DFT results

r2SCAN run on VFe2B2 in Pmmn finished: volume of the conventional unit cell = 93.00 Å³, number of formula units Z = 2
HSE06 run on RbTlSb2S4 in C2 (remark: doubtful: it relaxed to a cell whose proportions differ from the given one's by over 8%) finished: volume of the conventional unit cell (16 atoms) = 515.8 Å³, volume per atom = 32.24 Å³
r2SCAN+rVV10 run on orthorhombic CoBaOS in Cmcm, #63 finished: volume of the conventional unit cell (Z = 4) = 301.3 Å³
r2SCAN+U+rVV10 run on trigonal Mn2TlNaI8 in P-3, #147 finished: volume of the conventional unit cell = 471.8 Å³, number of atoms in the cell = 12
PBEsol run on hexagonal Cu4Ti3Si2 in P-62m, #189 finished: volume of the conventional unit cell = 119.7 Å³, number of atoms in the cell = 9
PBEsol run on trigonal NbTiC2 in P-3m1, #164 finished: volume of the conventional unit cell = 44.30 Å³, number of atoms in the cell = 4
PBE run on trigonal WHfCN in P3m1, #156 finished: volume of the conventional unit cell = 45.23 Å³, number of formula units Z = 1
r2SCAN run on Hf2TiAl in Pmma finished: volume of the conventional unit cell = 154.9 Å³, number of formula units Z = 2
PET-OMAD-S (machine-learned potential) run on cubic PbCaTl2Br6 in Fm-3m, #225 finished: volume of the conventional unit cell = 1481 Å³, number of formula units Z = 4
AM05 run on tetragonal Pt4Rh3Ru in P4/mmm, #123 finished: volume of the conventional unit cell (Z = 1) = 115.1 Å³, volume per atom = 14.38 Å³
r2SCAN run on Zn2CrN3 in Cmc21 finished: volume of the conventional unit cell (Z = 4) = 270.7 Å³
r2SCAN run on hexagonal La5Sb3 in P63/mcm, #193 finished: volume of the conventional unit cell = 530.7 Å³, number of formula units Z = 2, volume per atom = 33.17 Å³
PBEsol run on trigonal WNb2Ta3C6 in P3m1, #156 finished: volume of the conventional unit cell (Z = 1) = 130.3 Å³
r2SCAN run on InHf2TaO8 in C2/c finished: volume of the conventional unit cell (48 atoms) = 585.1 Å³
PBEsol run on tetragonal Zn4CdHf in P4/mmm, #123 finished: volume of the conventional unit cell = 96.60 Å³, number of formula units Z = 1, volume per atom = 16.10 Å³
r2SCAN run on rhombohedral Ta4C2N in R-3m, #166 finished: volume of the conventional unit cell (hexagonal axes) = 256.4 Å³, number of formula units Z = 3
HSE06 run on tetragonal TaRb2FrTe4 in I-42m, #121 finished: volume of the conventional unit cell (16 atoms) = 753.3 Å³
rVV10 run on ZnSe in P6222 finished: volume of the conventional unit cell = 129.9 Å³, number of atoms in the cell = 6, volume per atom = 21.66 Å³
r2SCAN run on rhombohedral Al5N3PAs in R3m, #160 finished: volume of the conventional unit cell (hexagonal axes, 30 atoms) = 426.4 Å³, volume per atom = 14.21 Å³
PBEsol run on MgCr2O4 in Cmcm finished: volume of the conventional unit cell (Z = 4) = 255.4 Å³
r2SCAN run on rhombohedral NpYCa2O6 in R3, #146 finished: volume of the conventional unit cell (hexagonal axes) = 437.4 Å³, number of atoms in the cell = 30
rev-vdW-DF2 run on tetragonal ZnLi2GeSe4 in I-42m, #121 finished: volume of the conventional unit cell = 374.3 Å³, number of formula units Z = 2
PBEsol run on tetragonal Al5P4Sb in I-4, #82 finished: volume of the conventional unit cell (20 atoms) = 439.0 Å³, volume per atom = 21.95 Å³
PET-OMat-S (machine-learned potential) run on monoclinic Sc5S6 in C2/m, #12 finished: volume of the conventional unit cell = 420.4 Å³, number of formula units Z = 2
r2SCAN+rVV10 run on monoclinic Ge2CdO2I2 in C2/m, #12 finished: volume of the conventional unit cell (14 atoms) = 323.1 Å³
HSE06 run on tetragonal zinc tungstate (ZnWO4) in I41/a, #88 finished: volume of the conventional unit cell = 277.2 Å³, number of formula units Z = 4, volume per atom = 11.55 Å³
r2SCAN run on Co7Ga in Fm-3m finished: volume of the conventional unit cell (32 atoms) = 357.8 Å³
PBEsol run on Ni4CoCu3O8 in R-3m finished: volume of the conventional unit cell (hexagonal axes, 48 atoms) = 482.6 Å³, volume per atom = 10.05 Å³
r2SCAN run on trigonal Al2Co2Si in P-3m1, #164 finished: volume of the conventional unit cell = 63.35 Å³, number of formula units Z = 1, volume per atom = 12.67 Å³
r2SCAN+U run on trigonal Mn3Na4SiO7 in P3, #143 finished: volume of the conventional unit cell = 219.5 Å³, number of formula units Z = 1
PET-OMAD-S+D3(BJ) (machine-learned potential) run on In2Ga2AlP5 in Imm2 finished: volume of the conventional unit cell = 431.2 Å³, number of formula units Z = 2
LAK run on hexagonal Nb5C2N3 in P-6m2, #187 finished: volume of the conventional unit cell = 114.0 Å³, number of atoms in the cell = 10, volume per atom = 11.40 Å³